crystal, space group, system, functional, remark, maximum power factor per unit relaxation time (PF/τ) at 300 K [×10¹⁰ W/(m K² s)], maximum power factor per unit relaxation time (PF/τ) at 600 K [×10¹⁰ W/(m K² s)], maximum power factor per unit relaxation time (PF/τ) at 900 K [×10¹⁰ W/(m K² s)]
BaMg2Ge2, "I4/mmm, #139", mobile electrons, HSE06 + SOC, -, 5.8, 27, 50
Sr2Sb, "I4/mmm, #139", mobile electrons, r2SCAN + SOC, "The undoped crystal's own electrons and holes change the coefficient by 10 μV/K or more up to 10²⁰ per cm³ at 300 K, up to 10²¹ at 600 K and up to 10²¹ at 900 K, and the second set's often at heavier doping and lower temperature too. Those values, of which some even have their sign reversed, hang on the overlap, and on giving electrons and holes the same relaxation time. r2SCAN can close a real gap", 2.7, 4.3, 9.2